Computed values

Q: What does SevenNet-0 (machine-learned potential) give for LaBa<sub>2</sub>NbO<sub>6</sub> (space group No. 123)?
A: The conventional cell volume (10 atoms) is 170.2 Å³.

Task: estimate the DFT-HSE06 result for Ac<sub>3</sub>BiO<sub>7</sub> (space group No. 63).
Answer: volume of the conventional unit cell 755.5 Å³ and number of atoms in the cell 44